DFT results

SnGe₂Si₅ [P4̄2m, no. 111]
functional: DFT-LDA
cell volume: 174.9 Å³
number of formula units Z: 1
volume per atom: 21.86 Å³

SbAsP₂ [Cm, no. 8]
functional: rVV10
cell volume (24 atoms): 627.7 Å³

AuIn₃As₂S₂ [P4̄m2, no. 115]
functional: GGA-PBEsol
cell volume: 206.7 Å³
number of atoms in the cell: 8

orthorhombic Y₃Ge₅
functional: r2SCAN meta-GGA
cell volume: 1377 Å³
number of formula units Z: 8

Ta₃NbAs₄O₂₀ [Pm, no. 6]
functional: SevenNet-0+D3(BJ) (machine-learned potential)
cell volume (28 atoms): 451.6 Å³
volume per atom: 16.13 Å³

LaCu₂Hg₂ [Fmmm, no. 69]
functional: r2SCAN meta-GGA
cell volume: 420.2 Å³
number of formula units Z: 4

ditantalum boride [R3m, no. 160]
functional: GGA-PBEsol
cell volume (hexagonal axes, 18 atoms): 248.8 Å³

Ga2ICl7 [C2]
functional: r2SCAN+D4
cell volume: 634.4 Å³
number of atoms in the cell: 20
volume per atom: 31.72 Å³

Si₂NH₇ [P2₁, no. 4]
functional: r2SCAN+D4
cell volume: 222.8 Å³
number of atoms in the cell: 20

indium tantalate [P4/m, no. 83]
functional: r2SCAN meta-GGA
cell volume (Z = 4): 381.4 Å³
volume per atom: 15.89 Å³

Ca2Ni9O13 [C2/m]
functional: r2SCAN+U
cell volume (Z = 2): 468.5 Å³

YPt2Sn [Fm-3m]
functional: DFT-LDA
cell volume (Z = 4): 296.4 Å³

SnGeBi₂Se₅ [R3m, no. 160]
functional: DFT-LDA
cell volume (hexagonal axes): 726.4 Å³
number of atoms in the cell: 27

K2ZnI4 [Cmcm]
functional: r2SCAN+rVV10
cell volume (28 atoms): 1223 Å³

Bi₂RuFeO₆ [R3, no. 146]
functional: PET-OMat-S (machine-learned potential)
cell volume (hexagonal axes, 30 atoms): 397.0 Å³
volume per atom: 13.23 Å³

Sc2Co [I4/mcm]
functional: CHGNet 0.3.0 (machine-learned potential)
cell volume (Z = 4): 222.8 Å³

WSiGe [Pmmn, no. 59]
functional: MACE-MPA-0 (machine-learned potential)
cell volume (Z = 4): 172.4 Å³
volume per atom: 14.36 Å³

HfZr₃Pt₄Ga₂Bi₂ [C2, no. 5]
functional: PET-OMAD-S (machine-learned potential)
cell volume: 500.5 Å³
number of formula units Z: 2
volume per atom: 20.86 Å³

LaPb3Te4 [Pm-3m]
functional: PET-OMAD-S (machine-learned potential)
cell volume (Z = 1): 270.0 Å³

EuNiGa₄ [Cmcm, no. 63]
functional: r2SCAN meta-GGA
cell volume (24 atoms): 420.5 Å³

InSbSe₃ [R3m, no. 160]
functional: r2SCAN+rVV10
cell volume (hexagonal axes): 432.6 Å³
number of atoms in the cell: 15

indium(I) bromide [Cmcm, no. 63]
functional: HSE06 hybrid DFT
cell volume: 270.0 Å³
number of formula units Z: 4

HfSi₅C₄Ge₂ [P3m1, no. 156]
functional: GGA-PBEsol
cell volume: 166.6 Å³
number of atoms in the cell: 12
volume per atom: 13.88 Å³

NaLa₃V₄O₁₂ [P1, no. 1]
functional: r2SCAN+U
cell volume (20 atoms): 232.4 Å³